Crystal & Symmetry & System & Theory & Remark & Result \\
\hline
AsCrO6Rh & P-31c, No. 163 & - & HSE & - & calculated E_gap 0.2 eV \\
zinc(0001) contact to single-layer bismuth oxychloride & - & - & r²SCAN+rVV10 & - & ideal work of separation (unrelaxed) 0.287 J/m²; interlayer distance 3.264 Å; contact work function 4.274 eV; vacuum level shift on adding the 2D layer 0.148 eV \\
Ag2Zn2Ga & C2/c & - & r²SCAN & - & real permittivity ε′ at 633 nm -12; imaginary part of the dielectric function at 633 nm 27 \\
GaNOZn & Pca21, No. 29 & free carriers (electrons) & HSE06 with spin–orbit coupling & - & thermoelectric power at 600 K and a carrier density of 1e+18 cm⁻³ -391 μV/K; thermoelectric power at 600 K and a carrier density of 1e+19 cm⁻³ -202 μV/K; thermoelectric power at 600 K and a carrier density of 1e+20 cm⁻³ -65 μV/K \\
Co3Ga2Al2 & R-3m & - & r²SCAN & - & formation energy -0.3 eV atom⁻¹ \\
AgCr4InSe8 & F-43m, No. 216 & - & HSE & - & high-frequency relative permittivity 9.52; real part of the refractive index 3.09; birefringence Δn 0.000; normal-incidence reflectance below the band gap 0.261; electronic polarizability αe 55.3 Å³ per formula unit \\
AgF6GeNa & P-31c, No. 163 & - & r²SCAN & - & formation energy -2.5 eV atom⁻¹ \\
As4Mg5Rb2 & Cmcm, No. 63 & arsenic self-interstitial, in the growth that favours it most & r²SCAN+rVV10 with HSE06 band edges & - & formation energy ΔEf with the Fermi level at the center of the bandgap 1.92 eV \\
HfRhPdCu & F-43m & - & r²SCAN & - & absorption cross section per particle volume (C_abs/V) for a small sphere immersed in water, 400 to 700 nm 14 μm²/μm³; absorption cross section per particle volume (C_abs/V) for a small sphere immersed in water, 700 to 1350 nm 5.4 μm²/μm³ \\
P-62m Pd2Ge(11-21) on P-3m1 Ta2C(01-11) & - & - & r²SCAN+rVV10 & - & work of separation 3.33 J/m²; shortest film–substrate distance 2.16 Å; contact potential difference V_CPD 0.35 eV \\
Au4PdSc5 & P4/mmm, No. 123 & - & r²SCAN & - & formation energy -0.9 eV atom⁻¹ \\
Cu3GeSr & P4/nmm, No. 129 & - & r²SCAN & - & width of the hyperbolic region 0.00 eV; interband ε2 averaged over 800–2500 nm 20 \\
InGaO3(0001) (P63/mmc)/boron arsenide (111)B (F-43m) interface & - & - & r²SCAN+rVV10 with HSE06 band edges & - & VBO (InGaO3 relative to BAs) -3.77 eV; CBO (InGaO3 relative to BAs) -2.22 eV \\
CuPd6W & P4/mmm, No. 123 & - & r²SCAN & - & (ρλ)_max (worst transport axis) 41.6 ×10⁻¹⁶ Ω m² \\
AgAsMgO4 & I-4, No. 82 & - & r²SCAN & - & K0 65 GPa \\
In3Mg2Sr2 & Cmcm, No. 63 & - & r²SCAN & - & volume 30 Å^3/atom \\
InNpBr4 & C2/c & - & r²SCAN+rVV10 shifted to the HSE06 gap & - & long-wavelength refractive index 1.97; high-frequency relative permittivity 3.86; index of refraction at 589 nm 2.03; Δn(λ → ∞) 0.062; 589 nm birefringence 0.076; Abbe number Vd 20 \\
Fe2CoInN & P4/mmm & - & r²SCAN & - & real permittivity ε′ at 633 nm 5.6; imaginary part of the dielectric function at 633 nm 16 \\
B2Pt8Zn & C2/m, No. 12 & - & r²SCAN & - & lightness (L*) 80; a* 0.00; b* 7; CIELAB chroma 7 \\
GdAl3(BO3)4 & C2 & - & r²SCAN & - & minimum B–O interatomic distance 1.36 Å; minimum Al–O interatomic distance 1.85 Å; minimum Gd–O interatomic distance 2.33 Å \\
Br4NaTl3 & Cmmm, No. 65 & +1% uniaxial strain along [010] & GGA-PBEsol & - & softest optical mode frequency at q = 0 (negative if unstable) 22.95 cm⁻¹; mean electronic dielectric constant ε∞ 4.751; orientationally averaged refractive index in the long-wavelength limit 2.180 \\
BeHgS3Zn & Imm2, No. 44 & +1.5% biaxial strain in the (100) plane & r²SCAN+D4 & - & calculated E_gap 1.6 eV \\
SnS2 & R-3m & interstitial H, in the growth that favours it most & r²SCAN+rVV10 with HSE06 band edges & further charges may be stable & formation energy ΔEf with the Fermi level at the center of the bandgap 0.61 eV \\
Au3BaPdPt & P-6m2, No. 187 & - & r²SCAN & - & K0 113 GPa \\